Calculations on Li2ZrWO6 in P4/m with PBEsol yield a minimum optical phonon frequency ω_min at the Γ point (imaginary modes negative) of -258.5 cm⁻¹ and an average high-frequency dielectric constant of 5.667.

Calculations on antiperovskite MgCNi3 ((001) biaxial strain, ε∥ = +2%, ε⊥ = 0) with PBEsol yield a minimum optical phonon frequency ω_min at the Γ point (imaginary modes negative) of 128.1 cm⁻¹.